MgSnO3 (P4mm) was studied in DFT-PBEsol, where its unit cell volume equals 68.26 Å³ and its number of atoms in the cell equals 5.

Within DFT-PBEsol, U2Hf (P6/mmm) is found to have a unit cell volume of 58.75 Å³ and a number of formula units Z of 1.

hexagonal CrGeN2 (P63/mmc) was studied in PET-OMat-S (machine-learned potential), where its unit cell volume (Z = 2) equals 82.69 Å³.

Fe3O2(BO3) (P2/m) was studied in r2SCAN+U, where its unit cell volume (Z = 2) equals 180.4 Å³ and its volume per atom equals 10.02 Å³.

Within DFT-PBEsol, Pd7Fe (Fm-3m) is found to have a unit cell volume (32 atoms) of 458.1 Å³ and a volume per atom of 14.31 Å³.

hexagonal AgCu6Ge (P-6m2) was studied in DFT-r2SCAN, where its unit cell volume equals 101.3 Å³ and its number of formula units Z equals 1.

Within DFT-r2SCAN, BaVO3 (R-3m) is found to have a unit cell volume (hexagonal axes) of 182.9 Å³ and a number of atoms in the cell of 15.

Within DFT-PBEsol, tetragonal PtAuCuIn (I-4m2) is found to have a unit cell volume of 126.0 Å³, a number of atoms in the cell of 8 and a volume per atom of 15.76 Å³.

tetragonal Zr2Ti2BiSb (I4mm) was studied in DFT-PBEsol, where its unit cell volume (Z = 2) equals 246.6 Å³.

Within HISS, tetragonal LaPt3Ge (P4mm) is found to have a unit cell volume of 95.61 Å³, a number of formula units Z of 1 and a volume per atom of 19.12 Å³.

Within PBE+D3(BJ), monoclinic ordered ReS1.25Se0.75 (Pm) is found to have a unit cell volume (12 atoms) of 219.7 Å³.

monoclinic MgPb2SnS4 (C2/m) was studied in DFT-HSE06, where its unit cell volume equals 382.0 Å³ and its number of formula units Z equals 2.

hexagonal BiTaTe4 (P-6m2) was studied in PBE+D3(BJ), where its unit cell volume equals 168.6 Å³ and its number of atoms in the cell equals 6.

monoclinic Sr2Pt2Ge (C2/c) was studied in DFT-r2SCAN, where its unit cell volume (Z = 4) equals 468.4 Å³ and its volume per atom equals 23.42 Å³.

Within MACE-MPA-0 (machine-learned potential), tetragonal In4Bi3Sb (I4mm) is found to have a unit cell volume (Z = 2) of 507.4 Å³ and a volume per atom of 31.71 Å³.

Within DFT-r2SCAN, Th4CoPd14In (C2/m) is found to have a unit cell volume of 713.6 Å³ and a number of atoms in the cell of 40.

Within DFT-r2SCAN, ScTiAu2 (P4/mmm) is found to have a unit cell volume of 73.25 Å³ and a number of atoms in the cell of 4.

C17H17NO3 (P21/m) was studied in r2SCAN+rVV10, where its unit cell volume (76 atoms) equals 659.7 Å³.

Hf2ZrPtS8 (C2/m) was studied in DFT-HSE06, where its unit cell volume (24 atoms) equals 536.3 Å³.

Within DFT-r2SCAN, tetragonal silver(I,III) oxide (P42/mmc) is found to have a unit cell volume (4 atoms) of 58.08 Å³.

tetragonal Mn3O (P4/nmm) was studied in DFT-r2SCAN, where its unit cell volume (8 atoms) equals 98.80 Å³.

monoclinic ordered Zr0.5Ti0.5O2 (P2/c) was studied in PET-MAD-S 1.6 (machine-learned potential), where its unit cell volume (12 atoms) equals 154.3 Å³.

Within DFT-r2SCAN, cubic RbYbF3 (Pm-3m) is found to have a unit cell volume of 93.70 Å³, a number of formula units Z of 1 and a volume per atom of 18.74 Å³.

Within PET-OMat-S (machine-learned potential), Zn4GeBr4 (P-43m) is found to have a unit cell volume (9 atoms) of 254.0 Å³.